DFT results

According to PBEsol, with HSE06's band energies, tetragonal In2ZnGeN4 in No. 121 (carriers: electrons) has an electron mobility from full matrix elements, along the best axis of 2400 cm²/(V s), an electron mobility in the basal plane, where the crystal is tetragonal, trigonal or hexagonal of 2400 cm²/(V s), an electron mobility along c, where the crystal is tetragonal, trigonal or hexagonal of 2300 cm²/(V s), a weighted electron mobility, the mobility times the density-of-states mass to the power 3/2 of 120 cm²/(V s), a momentum relaxation time of electrons of 190 fs and a size of the Seebeck coefficient with 10¹⁸ electrons per cm³, by that model of 200 μV/K.